HfFeCo2B in P4/mmm; r2SCAN; states at the Fermi level per eV per atom of its element (Hf 5d): 0.13; states at the Fermi level per eV per atom of its element (Fe 3d): 0.46; states at the Fermi level per eV per atom of its element (Co 3d): 0.62; states at the Fermi level per eV per atom of its element (B 2p): 0.20
AgInSeS in No. 9, Ag antisite on the In site, at the chemical potential limit most favorable to the defect; r²SCAN+rVV10 with HSE06 band edges (remark: further charges may be stable); formation energy with Fermi level at valence band top (charge -1): 1.84 eV; formation energy with Fermi level at valence band top (charge -2): 2.92 eV
tetragonal Ta₅Si₃; r2SCAN; resistivity times mean free path along worst axis: 18.2 ×10⁻¹⁶ Ω m²
CsCo2S2 in I4/mmm; r2SCAN; largest spin moment within a sphere: 2.22 μB